Na$_{2}$O$_{2}$(11$\bar{2}$0) surface in P$\bar{6}$2m, 2 Na termination above Na and 6 O, from the bulk band edges
functional: r²SCAN
surface ionization energy: 2.65 eV